CsTl2BrF2 (space group P21/m) by r²SCAN+rVV10 shifted to the HSE06 gap → refractive index at 589 nm (at 10° from c) 1.96, refractive index at 589 nm (along b) 1.97, refractive index at 589 nm (at 25° from a) 2.05
Sn4Te3S (space group Pmn2_1) by r²SCAN+rVV10 shifted to the HSE06 gap → refractive index at 589 nm (along a) 4.12, refractive index at 589 nm (along b) 3.54, refractive index at 589 nm (along c) 3.59
MnCr2TiO6 (space group R3) by r²SCAN+U shifted to the HSE06 gap → refractive index at 589 nm (across c) 2.44, refractive index at 589 nm (along c) 2.40
MnAlF5 (space group Immm) by r²SCAN+U shifted to the HSE06 gap → refractive index at 589 nm (along a) 1.43, refractive index at 589 nm (along b) 1.41, refractive index at 589 nm (along c) 1.42
Fe11Ga13O32 (space group P-1) by r²SCAN+U shifted to the HSE06 gap → refractive index at 589 nm (at 13° from a) 1.90, refractive index at 589 nm (at 28° from c) 2.09, refractive index at 589 nm (at 41° from b) 2.16
C26H22CuN4O10 (space group P-1) by r²SCAN+rVV10 shifted to the HSE06 gap → refractive index at 589 nm (at 28° from b) 1.62, refractive index at 589 nm (at 37° from c) 1.76, refractive index at 589 nm (at 42° from a) 1.90
PtGeSe3 (space group C2/m) by r²SCAN+rVV10 shifted to the HSE06 gap → refractive index at 589 nm (perpendicular to the bc plane) 3.36, refractive index at 589 nm (along b) 3.54, refractive index at 589 nm (along c) 3.66
In2Sn2Se5 (space group C2/m) by r²SCAN+rVV10 shifted to the HSE06 gap → refractive index at 589 nm (along b) 3.26, refractive index at 589 nm (at 44° from a) 3.22, refractive index at 589 nm (at 11° from c) 4.61
CaNpVO6 (space group C2/c) by r²SCAN shifted to the HSE06 gap → refractive index at 589 nm (at 30° from c) 1.80, refractive index at 589 nm (along b) 2.00, refractive index at 589 nm (at 38° from a) 2.10
RbAgSe4 (space group P2_12_12_1) by r²SCAN+rVV10 shifted to the HSE06 gap → refractive index at 589 nm (along a) 3.77, refractive index at 589 nm (along b) 3.39, refractive index at 589 nm (along c) 2.90
Tl3NbBr2F6 (space group P-3m1) by r²SCAN shifted to the HSE06 gap → refractive index at 589 nm (across c) 1.99, refractive index at 589 nm (along c) 2.15
BaY3F11 (space group Pmma) by r²SCAN shifted to the HSE06 gap → refractive index at 589 nm (along a) 1.40, refractive index at 589 nm (along b) 1.41, refractive index at 589 nm (along c) 1.40
Ca3VN3 (space group Cmcm) by r²SCAN shifted to the HSE06 gap → refractive index at 589 nm (along a) 2.66, refractive index at 589 nm (along b) 2.52, refractive index at 589 nm (along c) 3.51
CsErZnSe3 (space group Cmcm) by r²SCAN+rVV10 shifted to the HSE06 gap → refractive index at 589 nm (along a) 2.46, refractive index at 589 nm (along b) 2.32, refractive index at 589 nm (along c) 2.47
C6H9N3O5S (space group Cc) by r²SCAN+rVV10 shifted to the HSE06 gap → refractive index at 589 nm (at 24° from c) 1.58, refractive index at 589 nm (along b) 1.78, refractive index at 589 nm (at 41° from a) 1.80
Pb3V4O3F19 (space group Cc) by r²SCAN+U shifted to the HSE06 gap → refractive index at 589 nm (nearly perpendicular to the ab plane) 1.75, refractive index at 589 nm (at 9° from a) 1.77, refractive index at 589 nm (along b) 1.77
K3PtIn3O8 (space group R-3m) by r²SCAN shifted to the HSE06 gap → refractive index at 589 nm (across c) 2.04, refractive index at 589 nm (along c) 1.87
PbInTiI6 (space group P1) by r²SCAN+U+rVV10 shifted to the HSE06 gap → refractive index at 589 nm (at 30° from a) 2.65, refractive index at 589 nm (at 36° from b) 2.82, refractive index at 589 nm (at 23° from c) 3.08
Sr3LaTi2O8 (space group P1) by r²SCAN+U shifted to the HSE06 gap → refractive index at 589 nm (nearly perpendicular to the ac plane) 1.07, refractive index at 589 nm (at 4° from a) 0.97, refractive index at 589 nm (perpendicular to the ab plane) 2.13
Ba3Bi2(PO4)4 (space group C2/c) by r²SCAN shifted to the HSE06 gap with spin–orbit coupling → refractive index at 589 nm (perpendicular to the bc plane) 1.80, refractive index at 589 nm (along c) 1.86, refractive index at 589 nm (along b) 1.86
Cs3Ag3Sb2 (space group R-3m) by r²SCAN+rVV10 shifted to the HSE06 gap → refractive index at 589 nm (across c) 3.38, refractive index at 589 nm (along c) 3.56
CsAgIn2Br8 (space group P-3) by r²SCAN+rVV10 shifted to the HSE06 gap → refractive index at 589 nm (across c) 1.97, refractive index at 589 nm (along c) 1.94
RbLiPuO3 (space group P2_1/m) by r²SCAN shifted to the HSE06 gap → refractive index at 589 nm (at 33° from c) 1.73, refractive index at 589 nm (at 51° from a) 2.00, refractive index at 589 nm (along b) 2.05
Sr2CuCrO3S (space group P4/nmm) by r²SCAN shifted to the HSE06 gap → refractive index at 589 nm (across c) 2.31, refractive index at 589 nm (along c) 2.33